We ran PET-OMat-S (machine-learned potential) on MgLa₂ in Fmmm and found that its conventional cell volume is 399.7 Å³ and its number of formula units Z is 4.
When Ba₄TiCoO₈ in Cmmm is calculated with PET-OMat-S (machine-learned potential), the unit cell volume is 431.1 Å³, the number of atoms in the cell is 28 and the volume per atom is 15.40 Å³.
We ran MACE-MPA-0 (machine-learned potential) on sudburyite (palladium antimonide) in P6₃/mmc and found that its cell volume V is 84.58 Å³ and its number of atoms in the cell is 4.
We ran GFN1-xTB (tight binding) on germanium-IV and found that its unit cell volume (16 atoms) is 361.0 Å³ and its volume per atom is 22.56 Å³.